{"compound": "Hf₃STe₃Se₂", "space_group": "P1", "method": "r2SCAN+D3(BJ)+SOC", "remark": "doubtful: it includes the strain energy of another functional's geometry", "excess enthalpy over a mechanical mixture of R3 Hf₃SSe₅ and R3 Hf₃STe₅ [meV atom⁻¹]": 7.099}